First-principles data

1. RaFe2AmO5 [P4/nmm]: r²SCAN+U first-neighbor distance r(Fe–O) 1.87 angstrom, first-neighbor distance r(Am–O) 2.48 angstrom, first-neighbor distance r(Ra–O) 2.82 angstrom
2. C13H8BrNOS [#4]: r²SCAN+rVV10 first-neighbor distance r(C–H) 1.08 angstrom, first-neighbor distance r(C–N) 1.31 angstrom, NN C–C separation 1.38 angstrom, first-neighbor distance r(O–S) 1.49 angstrom, first-neighbor distance r(C–Br) 1.90 angstrom
3. RaYb2Mn2O7 [#139]: r²SCAN+U first-neighbor distance r(Mn–O) 1.96 angstrom, first-neighbor distance r(Yb–O) 2.15 angstrom, first-neighbor distance r(Ra–O) 2.77 angstrom
4. PbMn2O6 [#162]: r²SCAN+U first-neighbor distance r(Mn–O) 1.88 angstrom, first-neighbor distance r(Pb–O) 2.19 angstrom
5. RhPt3 [#123]: r2SCAN first-neighbor distance r(Rh–Pt) 2.73 angstrom, NN Pt–Pt separation 2.76 angstrom
6. Ge(NH3)2F4 [#14]: r²SCAN+rVV10 first-neighbor distance r(N–H) 1.02 angstrom, first-neighbor distance r(H–F) 1.80 angstrom, first-neighbor distance r(Ge–F) 1.81 angstrom
7. Cs4NaAu3 [#25]: r2SCAN first-neighbor distance r(Na–Au) 2.97 angstrom, NN Au–Au separation 2.99 angstrom, first-neighbor distance r(Cs–Au) 3.55 angstrom
8. Sr2HgF8 [#71]: r2SCAN first-neighbor distance r(Hg–F) 2.00 angstrom, NN F–F separation 2.39 angstrom, first-neighbor distance r(Sr–F) 2.46 angstrom